Calculations on D022 TiAl3 with EAM (force field) (remark: doubtful: it relaxed to a cell whose proportions differ from the given one's by over 8%) yield a conventional cell volume (8 atoms) of 136.6 Å³.
With PBEsol, we obtain for TiZrO4 in I41/a a cell volume V of 255.1 Å³ and a number of formula units Z of 4.
With r2SCAN+SOC, we obtain for Ag2Sn in Cmcm, #63 a conventional cell volume (Z = 4) of 237.8 Å³.
Calculations on cubic Cs2NaFeCl6 with PBE+U yield a unit cell volume of 1171 Å³, a number of atoms in the cell of 40 and a volume per atom of 29.27 Å³.
With r2SCAN, we obtain for hexagonal perovskite CsVCl3 (remark: not the ground state) a cell volume of 283.1 Å³ and a number of atoms in the cell of 10.
With AM05, we obtain for AuS in P2_1/c, #14 (remark: doubtful: it relaxed to a cell whose proportions differ from the given one's by over 8%) a unit cell volume of 154.5 Å³ and a number of atoms in the cell of 8.
With HSE06, we obtain for ZnScGaO4 in R3m, #160 a unit cell volume (hexagonal axes) of 236.9 Å³ and a number of formula units Z of 3.
With r2SCANh, we obtain for L21 Ni2HfAl a conventional cell volume (Z = 4) of 219.5 Å³.
With PBEsol, we obtain for SrBaF4 in R-3m, #166 a cell volume (hexagonal axes) of 316.6 Å³ and a number of atoms in the cell of 18.
With MACE-MPA-0 (machine-learned potential), we obtain for MgTi2Ir2 in P4/mbm, #127 a cell volume V (10 atoms) of 163.2 Å³ and a volume per atom of 16.32 Å³.
With r2SCAN, we obtain for AgPdP2O7 in C2, #5 a volume of the unit cell (22 atoms) of 265.1 Å³ and a volume per atom of 12.05 Å³.
Calculations on HfZrSi4C6 in Cm with HSE06 yield a unit cell volume of 287.8 Å³, a number of formula units Z of 2 and a volume per atom of 11.99 Å³.
With vdW-DF3-opt2, we obtain for SiGe4C in P3m1, #156 a unit cell volume of 113.6 Å³, a number of atoms in the cell of 6 and a volume per atom of 18.93 Å³.
Calculations on Sn2SbBr in R-3m with PBE yield a cell volume V (hexagonal axes) of 387.8 Å³ and a number of atoms in the cell of 12.
Calculations on Li2PtGa in F-43m, #216 with PBEsol yield a unit-cell volume of 218.2 Å³ and a number of atoms in the cell of 16.
With r2SCAN, we obtain for Sr6AlGaO2 in I4/mmm a unit cell volume of 544.7 Å³ and a number of atoms in the cell of 20.
Calculations on MgGeO2(OH)2 in Pm, #6 with HSE06+D3 yield a unit cell volume (Z = 2) of 122.7 Å³.
With r2SCAN, we obtain for YCo4Ni8 in I4/mmm a cell volume (Z = 2) of 309.7 Å³.
With rigid-ion Morse (force field), we obtain for Sc2SnO5 in Cmcm, #63 a unit cell volume (32 atoms) of 427.9 Å³.
With HSE06, we obtain for Cs4I3Br in Pmm2 a conventional cell volume (8 atoms) of 566.5 Å³.
Calculations on CdPbAs2 in P-4m2, #115 with PBEsol yield a conventional cell volume (Z = 1) of 117.4 Å³.
With r2SCAN+rVV10, we obtain for RbCu4Se3 in P4/mmm, #123 a unit cell volume of 157.3 Å³, a number of formula units Z of 1 and a volume per atom of 19.66 Å³.
With OFR2, we obtain for cubic perovskite LaAlO3 a unit-cell volume (5 atoms) of 53.69 Å³.
With SevenNet-l3i5 (machine-learned potential), we obtain for SbRuO3 in R3c, #161 a volume of the unit cell (hexagonal axes) of 383.0 Å³ and a number of formula units Z of 6.